MACE-MPA-0 (machine-learned potential) run on In5NAs2Sb2 in No. 8 (remark: doubtful: this method may have relaxed the cell to another structure than the given one) finished: cell volume V = 593.6 Å³, number of atoms in the cell = 20
PET-OMat-S (machine-learned potential) run on Li4Si2PN3 in Amm2 finished: unit cell volume = 340.5 Å³, number of atoms in the cell = 20
DFT (r2SCAN) run on Y3RuPt2InSn2 in No. 38 finished: volume of the unit cell (Z = 2) = 385.6 Å³
PET-MAD-S 1.6 (machine-learned potential) run on Mg3AgAl3Ge2 in No. 189 finished: unit-cell volume = 163.2 Å³, number of atoms in the cell = 9, volume per atom = 18.14 Å³
r2SCAN+rVV10 run on In2ZrBr3Cl3 in No. 1 finished: conventional cell volume = 266.8 Å³, number of formula units Z = 1, volume per atom = 29.64 Å³
DFT (PBEsol) run on NbSe4 in P4/mcc finished: unit-cell volume = 219.8 Å³, number of atoms in the cell = 10
DFT (r2SCAN) run on CaTl5PbH in No. 129 finished: unit-cell volume = 432.0 Å³, number of atoms in the cell = 16, volume per atom = 27.00 Å³
EAM (force field) run on ZrTiAu2Al2 in No. 12 (remark: doubtful: it relaxed to a cell whose proportions differ from the given one's by over 8%) finished: cell volume V = 226.3 Å³, number of formula units Z = 2
PET-OMAD-S (machine-learned potential) run on ZrTa3Pt2Ge4 in No. 2 finished: unit cell volume (Z = 2) = 330.6 Å³
DFT (PBE) run on V5Ge3B in No. 193 finished: conventional cell volume = 230.9 Å³, number of atoms in the cell = 18
PET-OMat-S (machine-learned potential) run on Mo2Rh3Ni in No. 187 finished: cell volume (6 atoms) = 84.81 Å³, volume per atom = 14.13 Å³
DFT (r2SCAN) run on NaCdAs in No. 29 finished: volume of the unit cell = 308.6 Å³, number of atoms in the cell = 12
SCAN run on In2CS in No. 115 finished: unit cell volume = 82.29 Å³, number of atoms in the cell = 4
PET-OMat-S (machine-learned potential) run on CaMo2O4 in No. 63 (remark: doubtful: it relaxed to a cell whose proportions differ from the given one's by over 8%) finished: unit cell volume = 354.9 Å³, number of atoms in the cell = 28, volume per atom = 12.67 Å³
DFT (r2SCAN) run on ZrTa2C2 in P-3m1 finished: conventional cell volume = 68.20 Å³, number of formula units Z = 1
r2SCAN+rVV10 run on ThCu2Ge2 in No. 139 finished: conventional cell volume = 173.5 Å³, number of formula units Z = 2, volume per atom = 17.35 Å³
hybrid DFT (HSE06) run on chromium diarsenide (CrAs2) in No. 187 finished: volume of the conventional unit cell (3 atoms) = 49.51 Å³, volume per atom = 16.50 Å³
SevenNet-0 (machine-learned potential) run on MgHf2O5 in Cmcm finished: unit-cell volume (32 atoms) = 432.1 Å³
DFT (PBE) run on Zr3Mn8Zn in No. 8 finished: unit-cell volume (24 atoms) = 333.1 Å³, volume per atom = 13.88 Å³
DFT (PBEsol) run on Y2AgAu3In2 in No. 115 finished: cell volume V = 163.0 Å³, number of formula units Z = 1
r2SCAN+rVV10 run on LiSrF3 in Pm-3m finished: cell volume (Z = 1) = 54.65 Å³, volume per atom = 10.93 Å³
DFT (PBEsol) run on AgTl2AsTe2 in No. 119 finished: volume of the conventional unit cell = 394.1 Å³, number of atoms in the cell = 12
vdW-DF-C09 run on PdBi in No. 194 finished: unit cell volume = 90.32 Å³, number of atoms in the cell = 4
rev-vdW-DF2 run on Y2GeI2 in No. 166 finished: volume of the unit cell (hexagonal axes, Z = 3) = 482.2 Å³